First-principles data

crystal & space group & case & functional & remark & result \\
\hline
LaNi$_{4}$Rh & Cmmm & - & r2SCAN meta-GGA & - & mean Bader charge (La) 1.50 e; mean Bader charge (Ni) -0.21 e; mean Bader charge (Rh) -0.67 e \\
AgZn2InS4 & I-42m & (101) surface, ending in half a plane of Ag over S, from the bulk band edges & r2SCAN meta-GGA & - & surface ionization energy 6.01 eV \\
CaAlTaO$_{5}$ & C2/c & Al on the Ta site & r2SCAN with HSE06 band edges & - & unpaired electrons (charge -1) 1; unpaired electrons (charge -2) 0.00 \\
Ca$_{4}$La$_{4}$IrRu & I4/mmm & - & PET-OMAD-S (machine-learned potential) & - & volume 35.2 Å³ per atom \\
MgCo$_{4}$Zn$_{8}$ & I4/mmm & - & r2SCAN meta-GGA & - & quadrupole coupling size (Co) 27.2 MHz; highest NQR line (Co) 5.83 MHz \\
Mg14NiFeO16 & Pmmm & - & r2SCAN+U shifted to the HSE06 gap & - & onset of direct absorption at 1 per μm 4.65 eV; calculated onset above band gap 0.95 eV; onset of direct absorption at 10 per μm 4.69 eV; direct absorption at 589 nm 0.00 per μm; efficiency of an ideal solar cell 0.5 μm thick by direct absorption 0.0 % \\
Zr$_{4}$SiC$_{2}$Sb & P$\bar{6}$m2 & - & r2SCAN meta-GGA & - & bulk modulus 150 GPa \\
Nb2Cr3Mo & R-3m & -1% biaxial strain in the (0001) plane & r2SCAN meta-GGA & - & volume 14.5 Å³ per atom \\
Rb$_{2}$Na$_{3}$InBr$_{6}$ & C2/m & - & r2SCAN+rVV10 & - & mean Bader basin volume (Rb) 28.0 Å³; mean Bader basin volume (Na) 9.9 Å³; mean Bader basin volume (In) 32.3 Å³; mean Bader basin volume (Br) 43.3 Å³ \\
Rb$_{2}$KCu$_{3}$Bi$_{2}$ & R$\bar{3}$m & - & r2SCAN meta-GGA & - & onset of strong absorption (10 per μm) 1.893 eV; reflectance at 589 nm 38.95 %; refractive index at 589 nm 4.032; extinction coefficient at 589 nm 1.046; refractive index at 193 nm 1.043; extinction coefficient at 193 nm 1.532 \\
Mg$_{6}$Ag$_{5}$Sn & Immm & 119Sn Mössbauer parameters & r2SCAN meta-GGA & - & isomer shift against CaSnO3 or SnO2 (Sn) 2.17 mm/s \\
urea (CH$_{4}$N$_{2}$O) & - & at 2 GPa & rVV10 & - & mean electron mass 0.73 electron masses \\
Ba$_{2}$Nb$_{5}$O$_{9}$ & P4/mmm & - & r2SCAN meta-GGA & - & density 6.86 g/cm³; energy above competing phases -11 meV/atom; cohesive energy 6.68 eV/atom; states at Fermi level 0.14 per eV per atom \\
Bi$_{2}$SnO$_{5}$ & Pnma & - & r2SCAN meta-GGA & - & hydrostatic bulk modulus 52.9 GPa \\
gallium mononitride (GaN) & - & defect pair of Ga-site Zn and a vacancy on the Ga sublattice & r2SCAN meta-GGA & Zn_Ga–v_Ga(-4) may not be converged; Zn_Ga–v_Ga can rearrange into a lower defect & transition level above valence band (-3/-4) 2.62 eV \\
BiMnRuO$_{6}$ & P4$_{2}$nm & 99Ru Mössbauer parameters & r2SCAN meta-GGA & - & isomer shift against Ru metal (Ru) -0.09 mm/s; quadrupole coupling (Ru) 0.89 mm/s; field gradient Vzz (Ru) 11.4 ×10²¹ V/m²; field gradient's asymmetry (Ru) 0.43 \\